At the r2SCAN level, an isolated Ag solute atom in α-titanium in P63/mmc (remark: it replaces Ti) shows a ΔH_sol (elemental solute reference) of 0.34 eV, a solution energy referenced to the solute chemical potential at saturation of 0.47 eV, a relaxation volume ΔV_rel of -0.8 Å³ per solute atom and a strongest impurity–vacancy binding energy (vacancy on a neighbouring site) of 0.33 eV.

At the r2SCAN level, an isolated Ru solute atom in hexagonal Mn3Al10 in P63/mmc (remark: it replaces Mn; with a chemical potential of -0.93 eV for the replaced atom) shows a ΔH_sol (elemental solute reference) of -2.06 eV.

According to r2SCAN, a dilute Mn solute in SrPd2Sb2 in P4/nmm (remark: it replaces Pd; with a chemical potential of -0.84 eV for the replaced atom) has a ΔH_sol (elemental solute reference) of -0.32 eV.

At the r2SCAN level, an isolated Bi solute atom in tetragonal TiVN2 in P4/mmm (remark: it replaces V; with a chemical potential of -1.68 eV for the replaced atom) shows a ΔH_sol (elemental solute reference) of 6.60 eV.

According to r2SCAN, an isolated P solute atom in orthorhombic Y5Pd2In4 in Pbam (remark: it replaces Pd; with a chemical potential of -1.51 eV for the replaced atom) has a ΔH_sol (elemental solute reference) of -1.81 eV.

According to r2SCAN, a dilute In solute in beta-V2N in P-31m (remark: it replaces V; with a chemical potential of -0.57 eV for the replaced atom) has a ΔH_sol (elemental solute reference) of 3.58 eV.

At the r2SCAN level, an isolated Cu solute atom in B2 FeCo (remark: it replaces Fe; with a chemical potential of -0.43 eV for the replaced atom) shows a ΔH_sol (elemental solute reference) of 0.40 eV.

According to r2SCAN, an isolated Cu solute atom in tetragonal Zr2Co2In in P4/mbm (remark: it replaces Co; with a chemical potential of -0.11 eV for the replaced atom) has a ΔH_sol (elemental solute reference) of -0.20 eV.

At the r2SCAN level, a dilute W solute in WC-type MoN in P-6m2 (remark: it replaces Mo; with a chemical potential of 0.0 eV for the replaced atom) shows a ΔH_sol (elemental solute reference) of 0.38 eV.

According to r2SCAN, an isolated W solute atom in WC-type niobium nitride in P-6m2 (remark: it replaces Nb; with a chemical potential of -1.63 eV for the replaced atom) has a ΔH_sol (elemental solute reference) of -0.09 eV.

According to r2SCAN, an isolated Bi solute atom in trigonal HfAl4C4 in P-3m1 (remark: it replaces Al; with a chemical potential of -0.39 eV for the replaced atom) has a ΔH_sol (elemental solute reference) of 3.80 eV.

According to r2SCAN, an isolated Pt solute atom in chromium aluminum carbide MAX phase (remark: it replaces Al; with a chemical potential of -0.51 eV for the replaced atom) has a ΔH_sol (elemental solute reference) of -0.77 eV.

At the r2SCAN level, a dilute O solute on N's site in Zr3AlN in Cmcm (remark: with a chemical potential of -4.24 eV for the replaced atom) shows a ΔH_sol (elemental solute reference) of -5.93 eV.

At the r2SCAN level, a dilute Ga solute in B20 FeGe in P213 (remark: it replaces Ge; with a chemical potential of 0.0 eV for the replaced atom) shows a ΔH_sol (elemental solute reference) of -0.30 eV.

At the r2SCAN level, an isolated Te solute atom in tetragonal niobium phosphide in I41md (remark: it replaces P; with a chemical potential of -1.6 eV for the replaced atom) shows a ΔH_sol (elemental solute reference) of 0.78 eV.

According to r2SCAN, an isolated Y solute atom in triclinic ordered TiGe0.125Si0.875 in P-1 (remark: it replaces Ti; with a chemical potential of -1.33 eV for the replaced atom) has a ΔH_sol (elemental solute reference) of -0.23 eV.

At the r2SCAN level, an isolated Ir solute atom in hexagonal EuCdPb in P63mc (remark: it replaces Pb; with a chemical potential of -0.78 eV for the replaced atom) shows a ΔH_sol (elemental solute reference) of 0.47 eV.

According to r2SCAN, an isolated Nb solute atom in face-centered cubic palladium (remark: it replaces Pd) has a ΔH_sol (elemental solute reference) of -2.56 eV, a solution energy referenced to the solute chemical potential at saturation of 0.13 eV, a relaxation volume ΔV_rel of 0.6 Å³ per solute atom and a magnetic moment of the solute atom of -0.1 Bohr magnetons.

According to r2SCAN, an isolated Hf solute atom in hcp ruthenium (remark: it replaces Ru) has a ΔH_sol (elemental solute reference) of -0.54 eV, a solution energy referenced to the solute chemical potential at saturation of 1.19 eV, a relaxation volume ΔV_rel of 6.3 Å³ per solute atom and a strongest impurity–vacancy binding energy (vacancy on a neighbouring site) of 0.39 eV.

According to r2SCAN, an isolated Hf solute atom in tetragonal TaSiAs in P4/nmm (remark: it replaces Ta; with a chemical potential of -1.39 eV for the replaced atom) has a ΔH_sol (elemental solute reference) of -2.03 eV.

According to r2SCAN, a dilute Sb solute in CrB-type YGe in Cmcm (remark: it replaces Ge; with a chemical potential of -0.73 eV for the replaced atom) has a ΔH_sol (elemental solute reference) of -0.62 eV.